DFT results

trigonal SiO2(10-10)/HfO2(010) (Pbca) by r2SCAN+rVV10 -> shortest interfacial contact distance 1.64 Å
orthorhombic Sr2In2O5(100)/cubic BaSnO3(100) by r2SCAN+rVV10 -> shortest interfacial contact distance 1.93 Å
C2/m Nb2Se(100) on Pmc21 AlGaN2(010) [wurtzite (10-10)] by r2SCAN+rVV10 -> shortest interfacial contact distance 2.16 Å, interfacial dipole -0.603 eV
cubic ZnSe(100)/tetragonal Ga2AsP(001) [zincblende (100)], lattice match 4 by r2SCAN+rVV10 -> shortest interfacial contact distance 2.31 Å
Im-3m K(100) on Fm-3m PbS(100) by r2SCAN+rVV10 -> shortest interfacial contact distance 3.06 Å
Fd-3m TiW(100) [bcc (100)] on C2/c Lu2SiO5(10-1) by r2SCAN+rVV10 -> shortest interfacial contact distance 1.97 Å, interfacial dipole 0.336 eV
Pm-3m NiAl(110) on I-42d AgAlTe2(110) by r2SCAN+rVV10 -> shortest interfacial contact distance 2.30 Å, interfacial dipole 0.48 eV
Fd-3m PrPt2(100) on P4/nmm BaHCl(001) by r2SCAN+rVV10 -> shortest interfacial contact distance 2.82 Å, interfacial dipole -0.08 eV
P4/mbm Nb3B2(100) on Fm-3m KH(100) by r2SCAN+rVV10 -> shortest interfacial contact distance 2.00 Å, interfacial dipole 3.33 eV
P-62m Yb3Si5(10-10) on R-3c Al2O3(0001) by r2SCAN+rVV10 -> shortest interfacial contact distance 2.39 Å, interfacial dipole 1.07 eV
rhombohedral Ni3S2(21-31)/orthorhombic Si2N2O(110) by r2SCAN+rVV10 -> shortest interfacial contact distance 1.71 Å, interfacial dipole -0.42 eV
rutile-type IrO2(100)/orthorhombic Si2N2O(010) by r2SCAN+rVV10 -> shortest interfacial contact distance 1.66 Å, interfacial dipole -0.10 eV